{"formula": "stannite copper zinc silicon sulfide", "xc": "r²SCAN", "unit cell volume (Z = 2) [Å³]": 286.3}
{"formula": "Zr2ZnAl", "sg": "Pmmm", "xc": "GGA-PBEsol", "unit cell volume [Å³]": 73.05, "number of formula units Z": 1}